Calculated properties

We ran PET-MAD-S 1.6 (machine-learned potential) on TiV2Ge2 (P4/mbm) and found that its lowest optical-branch frequency at the BZ center (negative for an imaginary mode) is 130.3 1/cm.
When TiNbSe4 (P2/m) ((001) plane strained biaxially by +2%, remaining dimensions unchanged) is calculated with GFN1-xTB (tight binding) (remark: doubtful: it relaxed to a cell whose proportions differ from the given one's by over 8%), the lowest optical-branch frequency at the BZ center (negative for an imaginary mode) is 46.26 1/cm.
When Ta3Ti3CN2 (P3m1) is calculated with PET-OMAD-S (machine-learned potential), the lowest optical-branch frequency at the BZ center (negative for an imaginary mode) is 53.71 1/cm.
We ran PET-MAD-S 1.6+D3(BJ) (machine-learned potential) on SnS2 (stannic sulfide) (R-3m) (under biaxial strain of +0.8% in the (0001) plane) and found that its lowest optical-branch frequency at the BZ center (negative for an imaginary mode) is 24.81 1/cm.
When RuAl2 (I4/mmm) (+0.75% uniaxial deformation along [001]) is calculated with r2SCAN meta-GGA, the lowest optical-branch frequency at the BZ center (negative for an imaginary mode) is 253.9 1/cm.
We ran DFT (PBEsol) on InAl2BN4 (P-42m) (under 10 GPa) and found that its lowest optical-branch frequency at the BZ center (negative for an imaginary mode) is 208.2 1/cm, its Tr(κL)/3 at 300 K is 68.00 W/(m·K), its basal-plane (⊥ c) lattice thermal conductivity at T = 300 K is 71.26 W/(m·K), its lattice contribution to the c-axis thermal conductivity at 300 K is 61.47 W/(m·K) and its isotropic average of the lattice thermal conductivity tensor at 300 K in the absence of isotopic disorder is 68.78 W/(m·K).
When MoPt2 (Immm) (uniaxial strain ∥ [100]: -1.5%, transverse dimensions constant) is calculated with HSE06 hybrid DFT, the lowest optical-branch frequency at the BZ center (negative for an imaginary mode) is 115.3 1/cm.
We ran DFT-LDA on WH (tungsten monohydride) (P6_3/mmc) and found that its lowest optical-branch frequency at the BZ center (negative for an imaginary mode) is 145.7 1/cm.
When CaTaNbO6 (Cm) is calculated with MACE-MPA-0 (machine-learned potential), the lowest optical-branch frequency at the BZ center (negative for an imaginary mode) is 111.8 1/cm.
When LaNi2Al3 (P6/mmm) is calculated with HSE12s, the lowest optical-branch frequency at the BZ center (negative for an imaginary mode) is 120.2 1/cm.
We ran MACE-MPA-0 (machine-learned potential) on ordered CdS0.8Te0.2 (R3m) and found that its lowest optical-branch frequency at the BZ center (negative for an imaginary mode) is 23.80 1/cm.
We ran DFT (PBEsol) on La3BiS3 (C2/m) and found that its lowest optical-branch frequency at the BZ center (negative for an imaginary mode) is 28.30 1/cm.
When Sc3MgGa2 (P4/mmm) (keeping the Sc3ZnGa2 lattice) is calculated with r2SCAN meta-GGA, the lowest optical-branch frequency at the BZ center (negative for an imaginary mode) is 116.2 1/cm.
We ran DFT (PBEsol) on K2Ag2ThS4 (C2/m) and found that its lowest optical-branch frequency at the BZ center (negative for an imaginary mode) is 61.94 1/cm, its mean clamped-ion dielectric constant is 5.655 and its mean long-wavelength refractive index is 2.378.
When Au2SiSe3 (Cc) is calculated with DFT (PBEsol), the lowest optical-branch frequency at the BZ center (negative for an imaginary mode) is 21.94 1/cm.
We ran DFT (PBEsol) on AgSc3As2Se2 (P-4m2) (on the lattice of AgAl3As2Se2) and found that its lowest optical-branch frequency at the BZ center (negative for an imaginary mode) is -61.19 1/cm.
We ran HISS on ordered Si0.5Ge0.125Sn0.375 (Pmm2) and found that its lowest optical-branch frequency at the BZ center (negative for an imaginary mode) is 75.43 1/cm.
We ran DFT (PBEsol) on Ga2AsSb (Cm) and found that its lowest optical-branch frequency at the BZ center (negative for an imaginary mode) is 45.25 1/cm.
When Au2CuPS4 (I-4) is calculated with r2SCAN+D3(BJ), the lowest optical-branch frequency at the BZ center (negative for an imaginary mode) is -32.99 1/cm.
When Be2CdZn2S5 (R3m) (at 12 GPa) is calculated with r2SCAN meta-GGA, the lowest optical-branch frequency at the BZ center (negative for an imaginary mode) is 31.09 1/cm, the mean clamped-ion dielectric constant is 5.483, the mean long-wavelength refractive index is 2.342 and the optical birefringence (extraordinary minus ordinary) is 0.098.
When Ga3InN3As (P3m1) is calculated with HSE06 hybrid DFT, the lowest optical-branch frequency at the BZ center (negative for an imaginary mode) is 36.40 1/cm.
We ran SevenNet-l3i5 (machine-learned potential) on KGaGeSeS3 (P1) and found that its lowest optical-branch frequency at the BZ center (negative for an imaginary mode) is 48.25 1/cm.
We ran DFT (PBEsol) on Ti2SSeTe2 (Imm2) and found that its lowest optical-branch frequency at the BZ center (negative for an imaginary mode) is 62.00 1/cm.
When V3B4 (Immm) (keeping the Mo3B4 lattice) is calculated with HSE06 hybrid DFT, the lowest optical-branch frequency at the BZ center (negative for an imaginary mode) is 195.6 1/cm.